Computed values

We ran ensemble Monte Carlo (on r2SCAN's valleys corrected by HSE06) on AlSe₃Y (Pm, No. 6) and found that its MC-simulated electron mobility μ_n along the applied field is 91 cm² V⁻¹ s⁻¹, its electron ⟨E⟩ at 100 kV/cm is 0.068 eV, its average electron velocity over the first 50 nm at 100 kV/cm is 0.74 10⁷ cm/s and its electron drift velocity at 100 kV/cm is 0.77 10⁷ cm/s.